Computed values

With DFT (r2SCAN), we obtain for intermetallic La₃Mg₃Au₂In in P6̄2m, No. 189 a shear modulus of 20.3 GPa, a Young's modulus of 54.2 GPa, a Poisson ratio of 0.34, a density of 7.05 g/cm³, a hydrostatic bulk modulus of 53.0 GPa and a universal anisotropy index of 1.3.
Calculations on Sc₄GeTe₄ in C2/m, No. 12 with r2SCAN+rVV10 yield a shear modulus of 36 GPa and a Young's modulus of 87 GPa.
With DFT (r2SCAN), we obtain for BaPd2P4 in I4/mmm a shear modulus of 36.3 GPa, a Young's modulus of 96.8 GPa, a Poisson ratio of 0.33, a density of 5.64 g/cm³, a hydrostatic bulk modulus of 96.5 GPa and a universal anisotropy index of 0.18.
With r2SCAN+rVV10, we obtain for the nickel hafnium selenide NiHf₃Se₆ in P6₃cm, No. 185 a shear modulus of 36 GPa and a Young's modulus of 90 GPa.
Calculations on the hafnium indium carbide HfIn₄C₄ in P3̄m1, No. 164 with DFT-PBEsol yield a shear modulus of 65 GPa and a Young's modulus of 167 GPa.
With DFT (r2SCAN), we obtain for the strontium nickel phosphide Sr₂NiP₂ in C2/m, No. 12 a shear modulus of 41.4 GPa, a Young's modulus of 102 GPa, a Poisson ratio of 0.24, a density of 4.40 g/cm³, a hydrostatic bulk modulus of 65.0 GPa and a universal anisotropy index of 0.26.
Calculations on intermetallic ScMg₅Pd₆ in P2/m, No. 10 with DFT (r2SCAN) yield a shear modulus of 25.1 GPa, a Young's modulus of 69.8 GPa, a Poisson ratio of 0.39, a density of 6.91 g/cm³, a hydrostatic bulk modulus of 104 GPa and a universal anisotropy index of 8.3.
With DFT (r2SCAN), we obtain for intermetallic Sr₃PdZn in P2₁/m, No. 11 a shear modulus of 9.6 GPa, a Young's modulus of 25.2 GPa, a Poisson ratio of 0.31, a density of 4.14 g/cm³, a hydrostatic bulk modulus of 21.1 GPa and a universal anisotropy index of 2.0.
Calculations on WMo₃Te₄Se₄ in P3m1, No. 156 with r2SCAN+rVV10 yield a shear modulus of 33.1 GPa, a Young's modulus of 79.9 GPa, a Poisson ratio of 0.21, a density of 7.80 g/cm³, a hydrostatic bulk modulus of 36.4 GPa and a universal anisotropy index of 2.9.
Calculations on CoSn-type NiIn with DFT (r2SCAN) yield a shear modulus of 58.5 GPa, a Young's modulus of 150 GPa, a Poisson ratio of 0.29, a density of 8.46 g/cm³, a hydrostatic bulk modulus of 118 GPa and a universal anisotropy index of 0.19.
With DFT (r2SCAN), we obtain for intermetallic Ca₂Rh₂Zn₃ in C2/m, No. 12 a shear modulus of 29.6 GPa, a Young's modulus of 77.0 GPa, a Poisson ratio of 0.30, a density of 5.98 g/cm³, a hydrostatic bulk modulus of 60.7 GPa and a universal anisotropy index of 1.1.
Calculations on K₃SbTe₄ in I4̄3m, No. 217 with r2SCAN+rVV10 yield a shear modulus of 4.8 GPa and a Young's modulus of 13 GPa.